Computed values

According to r²SCAN+U, BaLaMnSnO₆ in Cm has a formation enthalpy of -2.72 eV atom⁻¹.

At the DFT-HSE06 level, Ba₂NiF₆ in P-3m1 shows an a-axis lattice constant of 5.778 angstrom, a c-axis lattice parameter of 4.520 angstrom, a density ρ of 5.684 g/cm³, an average nearest-neighbor distance ⟨dNN⟩ of 2.180 angstrom and a shortest nearest-neighbor distance of 2.009 angstrom.

At the DFT-r2SCAN level, CaPt4Sn12 in Im-3 shows a calculated band gap Eg of 0.00 eV.

At the DFT-HSE06 level, KInS₂ in Pna2₁ shows a calculated Eg^dir of 3.147 eV.

According to DFT-r2SCAN, MoCo₂Rh in Cmcm has a molybdenum electric field gradient (Vzz) of -3.44 ×10²¹ V/m², an EFG asymmetry parameter η at the Mo site of 0.19, a Mo quadrupolar coupling constant CQ (absolute value) of 1.83 MHz, a highest Mo NQR frequency of 0.545 MHz, a cobalt electric field gradient (Vzz) of 2.13 ×10²¹ V/m² and an EFG asymmetry parameter η at the Co site of 0.97.

According to DFT-r2SCAN, Y₄Sc₃S₈ in C2/m has a mean Bader basin volume V_Bader of Y of 14.4 Å^3, a mean Bader basin volume V_Bader of Sc of 11.4 Å^3 and a mean Bader basin volume V_Bader of S of 27.6 Å^3.

According to r²SCAN+rVV10, C₅H₆N₂O₂S in P-1 has an occupation n_2p per N atom of 3.9, a nitrogen 2p band centre (filled states only, valence band top at zero) of -3.71 eV, an occupation n_3p per S atom of 1.6 and a sulfur 3p band centre (filled states only, valence band top at zero) of -6.84 eV.

According to r²SCAN+rVV10, CsGdTeSe in P6₃mc has a mean Bader basin volume V_Bader of Cs of 38.7 Å^3, a mean Bader basin volume V_Bader of Gd of 18.5 Å^3, a mean Bader basin volume V_Bader of Te of 46.7 Å^3 and a mean Bader basin volume V_Bader of Se of 39.4 Å^3.